1. C3 S6 Sc1 Ta6 [No. 12]: r²SCAN (remark: metallic, and in good metals electrons carry most of the heat) B/G 1.53, speed of longitudinal sound waves 5.16 km/s, shear wave velocity 3.05 km/s, average sound velocity 3.37 km/s, ΘD 399 K, amorphous limit of the lattice thermal conductivity 0.99 W/(m K)
2. dolomite-type MgSn(BO3)2: r²SCAN ab-plane effective electron mass 0.58 m_0, electron effective mass along the c axis 1.4 m_0
3. HfGe on Si(110): r2SCAN with HSE06 band edges n-SBH 0.31 eV, p-SBH 0.81 eV
4. Yb2AmTaO6 [P21/c]: r²SCAN Yb atomic magnetic moment μ(Yb) -0.30 μ_B, Am atomic magnetic moment μ(Am) 5.73 μ_B, Ta atomic magnetic moment μ(Ta) 0.04 μ_B
5. amorphous Si0.6Ti0.4O1.71N0.19 on 4H-SiC: r2SCAN with hybrid band edges (remark: a learned potential made the glass; this method failed a lab check: barrier for electrons) conduction band offset (insulator relative to the semiconductor) 0.751 eV
6. N5 Si3 Y1 [No. 19]: r²SCAN (remark: signs depend on the cell's orientation) ionic contribution to the Pockels coefficient r63 -0.51 pm/V, ionic contribution to the Pockels coefficient r52 -0.05 pm/V, ionic contribution to the Pockels coefficient r41 -0.12 pm/V
7. a-C53H19O9Si19 (mass density 2.348 g cm⁻³): r2SCAN+rVV10 (remark: a learned potential made the glass) Cahill-Pohl minimum thermal conductivity at 300 K 1.7 W/(m K), high-temperature limit of the Cahill-Pohl minimum thermal conductivity 2.5 W/(m K), longitudinal acoustic velocity 9.40 km/s, transverse speed of sound 5.42 km/s
8. Sc4InSe6 [Cmcm]: HSE06 computed electronic band gap Eg with SOC included 0.00 eV